Q: What does r²SCAN+rVV10 give for a Ni$_3$P (110) (I$\bar{4}$)/LaOCl (001) (P4/nmm) stack?
A: The smallest cross-interface atomic separation is 2.34 Å and the interface dipole potential is 0.77 eV.

Q: What does r²SCAN+rVV10 give for a MoSi$_2$ (101) (I4/mmm)/CaCN$_2$ (01$\bar{1}$2) (R$\bar{3}$m) stack?
A: The smallest cross-interface atomic separation is 1.84 Å and the interface dipole potential is 2.49 eV.

Q: What does r²SCAN+rVV10 give for a HgCdTe$_2$ (001) (P$\bar{4}$m2) [zincblende (100)]/InGaSb$_2$ (001) (P$\bar{4}$m2) [zincblende (100)] stack, fit 2?
A: The min. cross-interface atomic distance is 2.75 Å.

Q: What does r²SCAN+rVV10 give for Fm-3m Cu(100) on I41md TaAs(001)?
A: The smallest cross-interface atomic separation is 2.41 Å.

Task: estimate the r²SCAN+rVV10 result for a Nb$_4$AlC$_3$ (0001) (P6$_3$/mmc)/BaSiN$_2$ (010) (Cmce) stack.
Answer: smallest cross-interface atomic separation 3.52 Å and interface dipole potential 2.72 eV

Task: estimate the r²SCAN+rVV10 result for I-42m Cu2CdGeTe4(001) on Fd-3m Si(100).
Answer: smallest cross-interface atomic separation 2.26 Å and interface dipole potential 0.0422 eV

Task: estimate the r²SCAN+rVV10 result for a TiSi$_2$ (111) (Fddd)/SrNb$_2$O$_6$ (011) (P2$_1$/c) stack.
Answer: smallest cross-interface atomic separation 1.70 Å and interface dipole potential 2.21 eV

Task: estimate the r²SCAN+rVV10 result for I-4 Ni3P(101) on Cmc21 Si2N2O(010).
Answer: smallest cross-interface atomic separation 1.85 Å and interface dipole potential -0.65 eV

Q: What does r²SCAN+rVV10 give for a Mg (0001) (P6$_3$/mmc)/AlGa$_3$N$_4$ (010) (Cm) [wurtzite (11-20)] stack?
A: The smallest cross-interface atomic separation is 2.02 Å and the interface dipole potential is -0.656 eV.

Task: estimate the r²SCAN+rVV10 result for a LaRh$_2$ (110) (Fd$\bar{3}$m)/CdSe (110) (F$\bar{4}$3m) stack.
Answer: smallest cross-interface atomic separation 2.54 Å and interface dipole potential -1.35 eV

Task: estimate the r²SCAN+rVV10 result for a V$_3$Ge (100) (Pm$\bar{3}$n)/AlSb (110) (F$\bar{4}$3m) stack.
Answer: smallest cross-interface atomic separation 2.54 Å and interface dipole potential -0.72 eV

Task: estimate the r²SCAN+rVV10 result for a ScAl$_3$ (111) (Pm$\bar{3}$m)/MgTiO$_3$ (0001) (R$\bar{3}$) stack.
Answer: smallest cross-interface atomic separation 1.87 Å and interface dipole potential 1.90 eV

Task: estimate the r²SCAN+rVV10 result for Pm-3m ScPd3(110) on Pna21 MgGeN2(010).
Answer: smallest cross-interface atomic separation 2.04 Å and interface dipole potential -0.27 eV

Q: What does r²SCAN+rVV10 give for a CaAg (001) (Cmcm)/BaHfN$_2$ (001) (P4/nmm) stack?
A: The smallest cross-interface atomic separation is 2.38 Å and the interface dipole potential is 2.11 eV.

Q: What does r²SCAN+rVV10 give for a TaB (010) (Cmcm)/KO (110) (Cmce) stack?
A: The smallest cross-interface atomic separation is 1.81 Å and the interface dipole potential is 3.07 eV.

Task: estimate the r²SCAN+rVV10 result for a TaAs$_2$ (20$\bar{1}$) (C2/m)/Ba$_2$ZrS$_4$ (001) (I4/mmm) stack.
Answer: smallest cross-interface atomic separation 2.64 Å and interface dipole potential 1.57 eV

Task: estimate the r²SCAN+rVV10 result for a Ti$_3$AlC (100) (Pm$\bar{3}$m)/BP (110) (F$\bar{4}$3m) stack.
Answer: smallest cross-interface atomic separation 1.68 Å and interface dipole potential -0.96 eV

Q: What does r²SCAN+rVV10 give for P63/mmc NiAs(10-10) on Fm-3m BaS(100)?
A: The smallest cross-interface atomic separation is 2.44 Å and the interface dipole potential is 1.63 eV.

Task: estimate the r²SCAN+rVV10 result for a RhSi (100) (P2$_1$3)/SiO$_2$ (01$\bar{1}$1) (P3$_2$21) stack.
Answer: smallest cross-interface atomic separation 1.65 Å and interface dipole potential -0.512 eV

Task: estimate the r²SCAN+rVV10 result for Cmcm ZrSi2(010) on P63/mmc InSe(0001).
Answer: smallest cross-interface atomic separation 2.71 Å and interface dipole potential -0.238 eV

Q: What does r²SCAN+rVV10 give for I4/mcm CoSn2(110) on Pnma BaSi2O5(100)?
A: The smallest cross-interface atomic separation is 2.34 Å and the interface dipole potential is 2.60 eV.

Q: What does r²SCAN+rVV10 give for Pm-3m LaCd(100) on Fm-3m SrO(100)?
A: The smallest cross-interface atomic separation is 2.13 Å and the interface dipole potential is 2.16 eV.

Q: What does r²SCAN+rVV10 give for a Mo (110) (Im$\bar{3}$m)/MoO$_3$ (100) (Pnma) stack?
A: The smallest cross-interface atomic separation is 1.96 Å and the interface dipole potential is -1.84 eV.

Q: What does r²SCAN+rVV10 give for a MoO$_2$ (100) (P4$_2$/mnm)/Sc$_2$Si$_2$O$_7$ (110) (C2/m) stack?
A: The smallest cross-interface atomic separation is 2.02 Å and the interface dipole potential is 1.21 eV.